Calculated properties

crystal, symmetry, system, functional, κph ∥ a [W m-1 K-1], b-axis lattice thermal conductivity [W m-1 K-1], κph ∥ c [W m-1 K-1]
Nd3GaO6, No. 36, T/K = 300, r2SCAN, 4.4, 3.8, 5.8